Computed values

r2SCAN and r2SCAN+rVV10 run on Nb1 S4 Tl3 [I-43m, No. 217] finished: static dielectric constant = 17.7